DFT results

orthorhombic WMnB4 (space group Immm) | DFT-r2SCAN | volume of the conventional unit cell: 102.6 Å³ | number of formula units Z: 2
chalcopyrite ZnGeP2 | B3LYP | unit cell volume (16 atoms): 335.2 Å³
La5P4S (space group Immm) | PET-OMat-S (machine-learned potential) | conventional cell volume (Z = 2): 544.5 Å³ | volume per atom: 27.23 Å³
CsLiMn2As2 (space group P4/nmm) | r2SCAN+rVV10 | volume of the unit cell: 273.1 Å³ | number of atoms in the cell: 12
MnCo3B4 (space group Pm) | DFT-r2SCAN | unit cell volume: 62.56 Å³ | number of formula units Z: 1
tetragonal Zr2As (space group P4/nmm) | r2SCAN+rVV10 | unit cell volume (6 atoms): 117.9 Å³
YTeF (space group C2/m) | PET-MAD-S 1.6 (machine-learned potential) | volume of the unit cell: 294.0 Å³ | number of formula units Z: 4
triclinic GaLuRb2Br5Cl (space group P1) | DFT-PBEsol (remark: doubtful) | volume of the conventional unit cell (Z = 1): 340.1 Å³
trigonal ordered SnS1.5Se0.5 (space group P3m1) | PBE+D3(BJ) (remark: doubtful: it relaxed to a cell whose proportions differ from the given one's by over 8%) | unit cell volume (6 atoms): 134.0 Å³ | volume per atom: 22.34 Å³
CsRbPb2Br6 (space group P4/mmm) | DFT-PBEsol | unit cell volume: 403.6 Å³ | number of formula units Z: 1
L10 ZnPd | DFT-PBEsol | conventional cell volume: 27.47 Å³ | number of formula units Z: 1
cubic Ir4Cu3O12 (space group Im-3) | DFT-r2SCAN | volume of the unit cell: 400.5 Å³ | number of atoms in the cell: 38 | volume per atom: 10.54 Å³
LiTiRuP (space group F-43m) | optPBE-vdW | unit cell volume: 207.0 Å³ | number of atoms in the cell: 16
orthorhombic Sn2SiGeTe8 (space group Pmmm) | DFT-PBEsol | unit cell volume: 382.1 Å³ | number of formula units Z: 1
rhombohedral CuW (space group R-3m) | DFT-PBEsol | volume of the unit cell (hexagonal axes, 6 atoms): 83.25 Å³ | volume per atom: 13.87 Å³
monoclinic B2PSb (space group C2/m) | HSE12s | conventional cell volume (Z = 2): 101.0 Å³ | volume per atom: 12.62 Å³
tetragonal NpSe2 (space group P4/nmm) | DFT-r2SCAN | volume of the unit cell: 145.3 Å³ | number of atoms in the cell: 6
cubic ZrAg3KS4 (space group P-43m) | r2SCAN+rVV10 | unit-cell volume: 241.1 Å³ | number of atoms in the cell: 9
TiSi2TaC4 (space group P3m1) | MACE-MPA-0 (machine-learned potential) | volume of the conventional unit cell (Z = 1): 97.11 Å³
rhombohedral SnGaCo4Mn2 (space group R-3m) | DFT-PBEsol | cell volume (hexagonal axes): 288.4 Å³ | number of atoms in the cell: 24
triclinic C11H14N2O3Pt (space group P-1) | r2SCAN+rVV10 | unit cell volume (62 atoms): 579.7 Å³ | volume per atom: 9.350 Å³
tetragonal Al4ZnZr5 (space group P4/mmm) | DFT-r2SCAN | unit cell volume: 190.5 Å³ | number of formula units Z: 1
orthorhombic OsZrAs (space group Pnma) | DFT-r2SCAN | cell volume (12 atoms): 199.2 Å³
CsHgOF (space group C2/m) | DFT-HSE06 | cell volume V: 464.8 Å³ | number of formula units Z: 4 | volume per atom: 29.05 Å³